Calculated properties

At the r²SCAN+rVV10 level, In1 Sb1 Sn1 in P3m1, No. 156 shows a cell volume V (3 atoms) of 86.31 Å³ and a volume per atom of 28.77 Å³.
At the DFT (r2SCAN) level, Eu1 Si4 Sr1 in I-4m2, No. 119 shows a cell volume V (12 atoms) of 260.5 Å³.
According to DFT (r2SCAN), W2Ge in P4/mmm has a cell volume V (12 atoms) of 185.2 Å³.
According to SG4, C3 Hf2 V2 in R3m, No. 160 has a cell volume V (hexagonal axes, 21 atoms) of 245.3 Å³ and a volume per atom of 11.68 Å³.
According to DFT (PBEsol), C1 Si2 in P-3m1, No. 164 has a cell volume V (6 atoms) of 76.51 Å³.
According to r²SCAN+rVV10, ordered HgTe0.75S0.25 in P-4m2, No. 115 has a cell volume V of 258.6 Å³ and a number of atoms in the cell of 8.
At the MACE-MPA-0 (machine-learned potential) level, Ga2Al2SbAs3 in P3m1 shows a cell volume V of 200.6 Å³ and a number of formula units Z of 1.
According to HSE06+D3, elemental chlorine in P21/c, No. 14 (remark: doubtful: it relaxed to a cell whose proportions differ from the given one's by over 8%) has a cell volume V of 130.4 Å³ and a number of atoms in the cell of 4.
According to DFT (PBEsol), Mn1 Pt1 in P4/mmm, No. 123 (remark: doubtful: the run may have ended in a false, metastable or unconverged electronic or spin state) has a cell volume V of 27.80 Å³, a number of formula units Z of 1 and a volume per atom of 13.90 Å³.
According to PET-OMAD-S (machine-learned potential), gallium orthovanadate in P2/c, No. 13 has a cell volume V of 115.4 Å³, a number of formula units Z of 2 and a volume per atom of 9.620 Å³.
According to DFT (LDA), PbBi2S4 in R-3m has a cell volume V (hexagonal axes, 21 atoms) of 518.5 Å³.
At the DFT (r2SCAN) level, La3In2 in Immm shows a cell volume V (Z = 2) of 322.1 Å³.
According to hybrid DFT (HSE06), Ge2 Si4 Ti2 V1 in C222, No. 21 has a cell volume V (18 atoms) of 250.7 Å³.
According to DFT (r2SCAN), Ir3 Ti4 in P63/m, No. 176 has a cell volume V (14 atoms) of 217.0 Å³ and a volume per atom of 15.50 Å³.
At the SevenNet-l3i5+D3(BJ) (machine-learned potential) level, indium(II) telluride in R3m, No. 160 shows a cell volume V (hexagonal axes, Z = 6) of 419.3 Å³ and a volume per atom of 34.94 Å³.
According to PET-OMat-S (machine-learned potential), Os1 S1 Sb1 in P21/c, No. 14 has a cell volume V of 227.7 Å³ and a number of formula units Z of 4.